r²SCAN gives Ag6InSb in Pmm2 a σ_abs/V for a small spherical nanoparticle in water at λ = 400–700 nm of 16 μm²/μm³ and a σ_abs/V for a small spherical nanoparticle in water at λ = 700–1350 nm of 4.3 μm²/μm³.
r2SCAN+rVV10 predicts that C8H11N5O3 in P-1 has an electron mass 10° off the [1−11] direction of 2.2 m_0, an electron mass 19° off the [11−1] direction of 3.8 m_0 and an electron mass 17° off the [1−1−1] direction of 7.0 m_0.
EAM (force field) gives Pd5Ni in P-62m a C44 of 37.48 GPa, a ν_VRH of 0.377, a longitudinal wave speed cL in a polycrystal of 4.719 km/s, a S-wave velocity of the polycrystalline material of 2.094 km/s and a Debye temperature (elastic) of 289.6 K.
r²SCAN gives YVS3 in Pnma a Curie temperature (Tc) of 149 K, a mean-field estimate of the ordering temperature of 194 K, an asymptotic Curie temperature of 194 K, a width of the magnon spectrum of 82 meV, a Dsw of 214 meV Å² and an exchange stiffness coefficient of 1.8 pJ/m.
r2SCAN+rVV10 gives AgPdSbTe3 in Pnma a principal EFG component Vzz at the Sb site of 3.65 ×10²¹ V/m², an EFG asymmetry parameter η at the Sb site of 0.18, a Sb quadrupolar coupling magnitude of 47.9 MHz and a Sb NQR frequency ν_NQR (highest line) of 14.3 MHz.
r²SCAN predicts that Y2Mn17C2 in P1 has an Y 4d projected DOS at the Fermi level (states/eV per Y atom) of 0.67, a Mn 3d projected DOS at the Fermi level (states/eV per Mn atom) of 0.60 and a C 2p projected DOS at the Fermi level (states/eV per C atom) of 0.15.
r²SCAN predicts that La2(CN2)3 in R-3c has an average volume of lanthanum atoms by Bader partitioning of 21.0 Å³, an average volume of carbon atoms by Bader partitioning of 7.3 Å³ and an average volume of nitrogen atoms by Bader partitioning of 20.7 Å³.
r2SCAN+rVV10 gives C2H12Cl4N4O2OsS2 in P-4 a principal EFG component Vzz at the O site of -12.6 ×10²¹ V/m², an EFG asymmetry parameter η at the O site of 0.90, an O quadrupolar coupling magnitude of 7.78 MHz and an O NQR frequency ν_NQR (highest line) of 2.09 MHz.
AM05 gives Hf4NbMoN6 in Amm2 (remark: doubtful: it includes the strain energy of another functional's geometry) a formation energy per atom of -1.66 eV atom⁻¹.
r2SCAN with HSE06 band edges predicts that Fe on Te's site in gamma-TeO2 in P212121 has a number of unpaired electrons in the +2 charge state of 2, a number of unpaired electrons in the +1 charge state of 3, a number of unpaired electrons in the 0 charge state of 4, a number of unpaired electrons in the -1 charge state of 5, a number of unpaired electrons in the -2 charge state of 4 and a number of unpaired electrons in the -4 charge state of 4.
r²SCAN predicts that Sc5Au4Ga in P4/mmm has an unscreened intraband plasma energy of 4.58 eV, a lowest of the three principal unscreened plasma energies of 3.76 eV, a position of the lowest plasmon resonance of 12.21 eV, a plasmonic quality factor −ε1/ε2 at 633 nm of 0.20, a total solar absorptance of an opaque surface of 44 % and a T_lum (film thickness 10 nm) of 42 %.
HSE gives K2NaPbF6 in P21/c a highest Pb on-site moment magnitude within atom-centered spheres of 0.19 μB and a highest F on-site moment magnitude within atom-centered spheres of 0.10 μB.
r²SCAN predicts that LaNi2Au3 in Imm2 has an ε′(633 nm) of -3.0 and an imaginary part of the dielectric function at 633 nm of 20.
r²SCAN gives Cs3NpF6 in C2/m a calculated band gap of 0.98 eV.
r²SCAN gives LaY2N3 in C2/m a compression modulus of 153 GPa.
r²SCAN predicts that Mg3HgO4 in Pmn21 has a ⟨q_Bader⟩(Mg) of 1.74 e, a ⟨q_Bader⟩(Hg) of 0.85 e and a ⟨q_Bader⟩(O) of -1.51 e.
r²SCAN predicts that Y2CoNi in Amm2 has an Y 4d orbital occupancy per atom of 2.1, an occupied Y 4d band center relative to the Fermi level of -1.90 eV, a Co 3d orbital occupancy per atom of 7.8, an occupied Co 3d band center relative to the Fermi level of -2.20 eV, a Ni 3d orbital occupancy per atom of 8.9 and an occupied Ni 3d band center relative to the Fermi level of -2.01 eV.
r²SCAN gives DyYCu2O2Se2 in P4mm a formation energy per atom of -2.20 eV atom⁻¹.
r2SCAN+rVV10 gives C4H16Cl4CuN2O2 in C2/c a formation energy per atom of -0.56 eV atom⁻¹.
HSEsol gives a magnesium dopant on a calcium site (Mg_{Ca}) in CaHfN2 in R-3m (substituted fraction x = 1/16) a calculated width of the largest electronic gap close to EF of 1.346 eV and a calculated occupied-unoccupied gap of 1.346 eV.
r²SCAN gives AgAsF6 in P-31c an Ag 4d orbital occupancy per atom of 10, a silver 4d band centre (filled states only, valence band top at zero) of -0.40 eV, an As 4s orbital occupancy per atom of 0.6, an arsenic 4s band centre (filled states only, valence band top at zero) of -10.90 eV, an As 4p orbital occupancy per atom of 0.9 and an arsenic 4p band centre (filled states only, valence band top at zero) of -7.14 eV.
r²SCAN gives YTi2Al5 in I4/mmm an average volume of yttrium atoms by Bader partitioning of 15.5 Å³, an average volume of titanium atoms by Bader partitioning of 13.1 Å³ and an average volume of aluminum atoms by Bader partitioning of 19.9 Å³.
r2SCAN+rVV10 shifted to the HSE06 gap predicts that C9H8N2O7S in P-1 has a refractive index n (λ → ∞) of 1.88, a clamped-ion dielectric permittivity ε(∞) of 3.54, a RI at 589 nm of 1.98, a birefringence Δn at long wavelengths of 0.503, a double refraction for 589 nm light of 0.634 and a reciprocal dispersive power of 8.8.
r2SCAN+U predicts that NiInF6 in P-1 (at 600 K) has a κL ∥ a (within one 100 nm grain) of 2.0 W/m·K, an intragranular κ_lat along the b axis (grain size 100 nm) of 2.2 W/m·K and a lattice thermal conductivity along the c axis within a single 100 nm grain of 2.4 W/m·K.